orthorhombic SnAl$_2$GaRhSc$_3$Ge (space group Imm2) | PET-MAD-S 1.6 (machine-learned potential) | volume of the conventional unit cell (Z = 4) 661.9 Å³
cubic BiAuCa$_2$ (space group Fm-3m) | r2SCAN+rVV10 | volume of the conventional unit cell (16 atoms) 426.4 Å³
hexagonal Ca$_2$NCl (space group P6$_3$/mmc) | MACE-MPA-0 (machine-learned potential) | volume of the conventional unit cell (Z = 2) 155.2 Å³
orthorhombic Co$_3$Mn$_2$Si (space group Cmmm) | r²SCAN | volume of the conventional unit cell (24 atoms) 267.6 Å³ | volume per atom 11.15 Å³
CrTiF8 (space group P41212, #92) | r2SCAN+U+rVV10 | volume of the conventional unit cell 487.6 Å³ | number of atoms in the cell 40
trigonal TaSi$_4$C$_3$Ge$_2$ (space group P3m1) | GFN1-xTB (tight binding) | volume of the conventional unit cell (10 atoms) 145.4 Å³ | volume per atom 14.54 Å³
tetragonal Pd$_3$Nb$_2$ (space group I4/mmm) | r²SCAN | volume of the conventional unit cell 158.9 Å³ | number of atoms in the cell 10
rhombohedral InK$_3$Cl$_6$ (space group R-3) | HSE06 | volume of the conventional unit cell (hexagonal axes, 30 atoms) 949.9 Å³
changchengite (IrBiS) | r²SCAN | volume of the conventional unit cell 236.8 Å³ | number of atoms in the cell 12 | volume per atom 19.73 Å³
tetragonal PbClF (space group P4$_2$/mmc) | HSE06 | volume of the conventional unit cell 143.3 Å³ | number of atoms in the cell 6
rhombohedral Zr$_3$HfY$_4$O$_{14}$ (space group R-3m) | SevenNet-l3i5 (machine-learned potential) | volume of the conventional unit cell (hexagonal axes, 66 atoms) 889.8 Å³
trigonal Mn$_2$SrAs$_2$ (space group P-3m1) | MS0 (remark: not the ground state; doubtful: it relaxed to a cell whose proportions differ from the given one's by over 8%) | volume of the conventional unit cell 120.9 Å³ | number of atoms in the cell 5
triclinic Pd$_2$IrGe$_4$ (space group P-1) | r²SCAN | volume of the conventional unit cell (Z = 1) 117.1 Å³
tetragonal K$_2$Fr$_2$OCl$_2$ (space group I4/mmm) | PBE0-1/3 | volume of the conventional unit cell (14 atoms) 486.8 Å³
tetragonal AgFeSc$_2$ (space group P4/mmm) | r²SCAN | volume of the conventional unit cell 69.59 Å³ | number of atoms in the cell 4
orthorhombic Ni$_4$RuSi$_{10}$ (space group Immm) | PBE | volume of the conventional unit cell 411.4 Å³ | number of atoms in the cell 30 | volume per atom 13.71 Å³
triclinic Mn$_2$Tl$_2$Br$_7$ (space group P-1) | r2SCAN+U+rVV10 | volume of the conventional unit cell 673.6 Å³ | number of formula units Z 2
tetragonal AlSrP (space group P4/nmm) | PBEsol | volume of the conventional unit cell 156.6 Å³ | number of formula units Z 2 | volume per atom 26.10 Å³
wurtzite ZnTe (space group P63mc) | r2SCAN+D3(BJ) | volume of the conventional unit cell (4 atoms) 111.2 Å³ | volume per atom 27.80 Å³
tetragonal AlGa$_2$InAs$_4$ (space group I-4) | PET-OMat-S+D3(BJ) (machine-learned potential) | volume of the conventional unit cell 387.0 Å³ | number of formula units Z 2
rhombohedral ErCsS$_2$ (space group R-3m) | SevenNet-0+D3(BJ) (machine-learned potential) | volume of the conventional unit cell (hexagonal axes) 335.3 Å³ | number of formula units Z 3 | volume per atom 27.95 Å³
silver cerium arsenide Ag$_2$CeAs$_2$ (space group #164) | PBE | volume of the conventional unit cell (Z = 1) 111.9 Å³
tetragonal AlPd$_2$ (space group I4/mmm) | r²SCAN | volume of the conventional unit cell (Z = 2) 86.01 Å³ | volume per atom 14.34 Å³
rhombohedral Mg$_6$S$_4$TeSe (space group R3) | MACE-MPA-0 (machine-learned potential) | volume of the conventional unit cell (hexagonal axes) 918.6 Å³ | number of formula units Z 3 | volume per atom 25.52 Å³